Compound  Space group  Case  Method  Remark  Result  experimental value
2H-tungsten diselenide  -  Ru replacing W, growth conditions giving the lowest defect formation energy  r²SCAN+rVV10 with HSE06 band edges  -  formation energy with the Fermi level at midgap 1.81 eV  -
Ga₂O₃ (gallium oxide)  -  neutral O vacancy (on the site with bonds of Ga 1.83, Ga 1.94, Ga 1.94 Å), β-phase, q = 0  RPA+ on r²SCAN's orbitals  this method missed its lab check  defect formation energy (reference: ½ O₂, isolated molecule) 5.12 eV  -
Hf2PdZnGe2  Pmc21  -  r2SCAN  -  n(Ge 4s) per atom summed over filled states 1.3; occupied Ge 4s band centre relative to EF -9.82 eV; n(Ge 4p) per atom summed over filled states 3.3; occupied Ge 4p band centre relative to EF -3.81 eV  -
Cu₃Sm₃Sb₄  I4̄3d, no. 220  calculated at 300 K  r2SCAN  -  lattice component of thermal conductivity (κl) 2.3 W/(m K); κ_lat without phonon-isotope scattering 2.5 W/(m K); lattice thermal conductivity at a grain size of 100 nm 1.7 W/(m K); phonon thermal diffusivity 1.3 mm²/s; CV per unit volume 1.78 MJ/(m³ K); heat-capacity-weighted anharmonic linewidth-to-frequency ratio in percent 1.1  -
Sr2Sn  Pnma  Sn vacancy  DD-RSH-CAM  further charges may be stable  E(2+/1+) - E_VBM 0.38 eV; E_CBM - E(2+/1+) 0.17 eV  -
PdSbO₄  I4₁md, no. 109  -  r2SCAN  -  mean atomic volume 12 Å³ per atom  -
Sc4ZrTiO2  P-6m2  1 + 1 superlattice  LDA  -  DOS within ~0.4 eV of EF 0.960 states/eV per atom  -
CoFeLaGe₂  I4̄m2, no. 119  -  r2SCAN  -  minimum Co–Ge interatomic distance 2.41 Å; minimum Fe–Ge interatomic distance 2.41 Å; minimum La–Ge interatomic distance 3.24 Å  -
CmCuZnP₂  P3m1, no. 156  -  r2SCAN  -  minimum Cu–P interatomic distance 2.39 Å; minimum Zn–P interatomic distance 2.40 Å; shortest Cm–P bond length 2.82 Å  -
dugganite-type Pb₃Mn₃TeO₁₄P₂  -  -  r²SCAN+U  -  E_hull 5 meV per atom; calculated density 5.91 g cm⁻³; formation energy with SOC -1.954 eV per atom  Pb3Mn3TeO14P2 (trigonal): density 6.029 g/cm³ (calculated from X-ray cell)
In₂Sc₂YN₅  R3m, no. 160  uniaxially strained by +1% along [0001]  PBEsol  -  electron band mass 0.34 mₑ  -
ordered YGa₂.₅Al₀.₅  I4/mmm, no. 139  -  r2SCAN  -  ħω_p 6.52 eV; rms Fermi velocity ⟨v_F²⟩^(1/2) 8.59 ×10⁵ m/s; interconnect figure of merit ρλ 10.7 ×10⁻¹⁶ Ω m²; ωp,min 6.49 eV; highest plasma frequency ωp in any direction 6.57 eV; resistivity scaling figure of merit ρλ for the best axis 10.7 ×10⁻¹⁶ Ω m²  -
GaFeBi₂O₆  P1, no. 1  -  r2SCAN  -  average iron spin moment with its induced spin polarisation included 4.87 Bohr magnetons  -
Mn₂Nb  P6₃/mmc, no. 194  -  r2SCAN  -  mean atoms-in-molecules (AIM) charge on Nb 0.62 e; mean atoms-in-molecules (AIM) charge on Mn -0.31 e  -
reidite (ZrSiO4)  I41/a  temperature: 300  Boltzmann equation in r²SCAN  -  κl,avg at T = 300 K (r²SCAN) 16.4 W/(m K); smallest principal value of the lattice thermal conductivity tensor at 300 K from the Boltzmann transport equation with r²SCAN 12.33 W/(m K); ratio of maximum to minimum directional lattice thermal conductivity at 300 K from the Boltzmann transport equation with the r2SCAN functional 1.50; average phonon linewidth-to-frequency ratio at 300 K from the Boltzmann transport equation with r2SCAN 0.83 %; fraction of the phonon thermal conductivity carried by interband tunneling at 300 K (r2SCAN BTE) 1.99 %  ZrSiO4 (zircon, I41/amd): thermal conductivity 5.1 W/(m K) (298 K)
HfTiCN  P2/m  -  HSE06  -  computed Eg 0.0 eV  -
CuS(0001) with a NiSi₂(111) overlayer  -  -  r²SCAN+rVV10  -  work of separation W_sep 1.79 J/m2; minimum interfacial distance 2.29 Å; contact potential difference -1.05 eV  -
CoRhMnSi  F4̄3m, no. 216  -  WC  -  net spin moment 1.2 μ_B/atom  -
VZr₁₁O₂₄  Pmm2, no. 25  -  r²SCAN+U  -  mean atomic volume 11 Å³ per atom  -
MgCs₂GeS₄  I4̄2m, no. 121  -  PBEsol  -  calculated density 3.660 g cm⁻³; average nearest-neighbor distance 2.551 Å; lattice constant a 8.192 Å; lattice constant c 6.639 Å; mean bond length between the Cs site and its 10 nearest neighbours 3.503 Å  -
MgSrGe₂O₆  C2/c, no. 15  -  r²SCAN shifted to the HSE06 gap  -  static refractive index n(0) 1.67; high-frequency relative permittivity 2.78; n(589 nm) 1.69; Δn (long-wavelength limit) 0.037; Δn(589 nm) 0.038; Abbe number 48  -
Ti2SnO6  Pbcn  temperature: 300, grain: 20  HSE06  -  HSE06 κph(300 K) along the crystallographic c axis from the Peierls–Boltzmann equation 7.55 W/(m K)  -
Sn₃Se₂S₂  C2/m, no. 12  -  r²SCAN+rVV10  -  EFG tensor eigenvalue Vzz for Se -24.8 ×10²¹ V/m²; electric field gradient asymmetry η at the selenium nucleus 0.63; EFG tensor eigenvalue Vzz for S 4.72 ×10²¹ V/m²; electric field gradient asymmetry η at the sulfur nucleus 0.53; magnitude of CQ(S) 7.92 MHz; highest ν_NQR(S) 4.14 MHz  -
Fe₆W₂SiGe₃  I4mm, no. 107  ε_biax = -1.2% in the (001) plane  PBEsol  -  mean atomic volume 12 Å³ per atom  -